Calculated properties

Compound	Space group	Case	Theory	Result
YCo3B2	P6/mmm	-	r2SCAN meta-GGA	shear modulus of elasticity 139 GPa; Young modulus 340 GPa; Poisson's ratio 0.23; density 7.40 g/cm³; bulk modulus (K) 206 GPa; universal elastic anisotropy (AU) 0.09
Ag2WS4	I-42m	+3% uniaxial strain along [100]	DFT-LDA	softest optical mode frequency at q = 0 (negative if unstable) 53.51 cm^-1
Pu3PbRb2O12	P-1	-	r²SCAN+U	energy above the convex hull 66 meV/atom; density 7.09 g/cm³
Ni3O8	R-3	-	r²SCAN+U	average Bader charge of Ni 1.38 e; average Bader charge of O -0.52 e
Bi2SnMg	P4/mmm	-	MS-B86bl	electronic DOS in a window of about ±0.2 eV centered on the Fermi energy 0.511 states/eV per atom; avg. Fermi velocity vF 9.449 10⁵ m/s
Y4PTe2Se	P2/m	-	r²SCAN+rVV10	occupation n_4d per Y atom 2.2; occupation n_3p per P atom 3.9; DOS-weighted average of E − EF over occupied P 3p states -3.60 eV; occupation n_5s per Te atom 1.6; DOS-weighted average of E − EF over occupied Te 5s states -12.51 eV; occupation n_5p per Te atom 4.6
CoFe8	I4/mmm	-	r2SCAN meta-GGA	u_rms of Fe along c at 298 K 0.068 angstrom; 298 K rms displacement ⟨u_⊥c²⟩^(1/2) of iron atoms 0.067 angstrom; u_rms of Co along c at 298 K 0.064 angstrom; 298 K rms displacement ⟨u_⊥c²⟩^(1/2) of cobalt atoms 0.064 angstrom
BaSF	C2/m	electrons	r²SCAN + SOC	Seebeck coefficient S at room temperature and doping concentration 1e+18 cm⁻³ -658 uV/K; Seebeck coefficient S at room temperature and doping concentration 1e+19 cm⁻³ -460 uV/K; Seebeck coefficient S at room temperature and doping concentration 1e+20 cm⁻³ -267 uV/K; Seebeck coefficient S at room temperature and doping concentration 1e+21 cm⁻³ -106 uV/K